{"compound": "RuRh8", "space_group": "I4/mmm", "method": "DFT-r2SCAN", "compression modulus [GPa]": 289}
{"compound": "VPd2Pt3", "space_group": "P21/m", "method": "DFT-r2SCAN", "compression modulus [GPa]": 227}
{"compound": "MgAl2GeN4", "space_group": "I-42m", "method": "DFT-r2SCAN", "compression modulus [GPa]": 189}
{"compound": "Cu3Si", "space_group": "P63/mmc", "method": "DFT-r2SCAN", "compression modulus [GPa]": 165}